Computed values

CsRb4K3I8 in #166 by r²SCAN+rVV10 → formation energy -1.70 eV per atom